Computed values

DFT-r2SCAN gives K2 O4 Rb2 Rh1 in C2/m, #12 a volume of the unit cell of 359.8 Å³, a number of formula units Z of 2 and a volume per atom of 19.99 Å³.